With r²SCAN, we obtain for Zr₂NbC₃ [P3̄m1] a unit cell volume (Z = 1) of 74.40 Å³.
With PET-OMat-S (machine-learned potential), we obtain for Sr₄Bi₃ [I4̄3d] a volume of the unit cell (Z = 4) of 1072 Å³ and a volume per atom of 38.27 Å³.
Calculations on Li₂PtGa [F4̄3m] with r2SCAN+rVV10 yield a unit cell volume of 214.7 Å³ and a number of atoms in the cell of 16.
Calculations on PbZnO₂ [P3̄m1] with r²SCAN yield a conventional cell volume (Z = 6) of 437.5 Å³ and a volume per atom of 18.23 Å³.
With vdW-DF-cx, we obtain for double perovskite strontium aluminum niobate a volume of the unit cell of 474.9 Å³ and a number of formula units Z of 4.
With GGA-PBE, we obtain for Ru₂Pb₃ [P4̄c2] a cell volume V (20 atoms) of 440.6 Å³.
With PET-OMat-S (machine-learned potential), we obtain for NbAl₈ [I4/mmm] a unit-cell volume of 297.8 Å³ and a number of atoms in the cell of 18.
With r²SCAN, we obtain for Sr₂ZnPAs [P2₁/m] a cell volume V of 278.4 Å³ and a number of atoms in the cell of 10.
With GGA-PBE, we obtain for zinc disulfate [P2₁] a volume of the conventional unit cell of 281.8 Å³ and a number of formula units Z of 2.
With r2SCAN+U, we obtain for Ba₃Fe₂HfO₉ [P3̄m1] a unit-cell volume of 196.3 Å³ and a number of atoms in the cell of 15.
With r²SCAN, we obtain for Ti₅Cu₃ [P4/mmm] a unit-cell volume of 120.0 Å³ and a number of atoms in the cell of 8.
With SevenNet-0 (machine-learned potential), we obtain for WTeO6 [P4/mmm] a unit cell volume (8 atoms) of 112.7 Å³.
Calculations on La₄SbP₂Te [P2/m] with MS0 yield a volume of the unit cell (Z = 1) of 245.9 Å³ and a volume per atom of 30.74 Å³.
Calculations on AgVS₂ [R3m] with PET-OMat-S (machine-learned potential) yield a conventional cell volume (hexagonal axes) of 203.3 Å³ and a number of atoms in the cell of 12.
With r²SCAN, we obtain for BeSi₂O₅ [P2/c] a unit cell volume (32 atoms) of 371.2 Å³.
With GGA-PBEsol, we obtain for TmAuGe [P63mc] a cell volume V (Z = 2) of 121.1 Å³ and a volume per atom of 20.19 Å³.
With r²SCAN, we obtain for calcium chromite [P2₁/m] a volume of the conventional unit cell of 162.8 Å³ and a number of formula units Z of 2.
Calculations on In3Bi3Se7S [R3m] with GGA-PBEsol yield a unit cell volume (hexagonal axes) of 1239 Å³ and a number of atoms in the cell of 42.
With LDA, we obtain for zinc-blende indium antimonide [F4̄3m] a volume of the conventional unit cell (Z = 4) of 272.0 Å³.
Calculations on TaMo [C2/m] with GGA-PBEsol yield a cell volume V (12 atoms) of 196.5 Å³.
With GGA-PBEsol, we obtain for Cr₂CoGe [F4̄3m] (remark: doubtful) a cell volume (16 atoms) of 184.6 Å³.
With r²SCAN, we obtain for Ba₄AgTa₃O₁₂ [Im3̄m] a volume of the conventional unit cell of 583.2 Å³ and a number of atoms in the cell of 40.
With r²SCAN, we obtain for Y₂IrO₅ [Pnma] a conventional cell volume (32 atoms) of 432.3 Å³ and a volume per atom of 13.51 Å³.
Calculations on Li₂TaNbS₆ [R3] with GGA-PBE yield a unit cell volume (hexagonal axes) of 599.2 Å³ and a number of formula units Z of 3.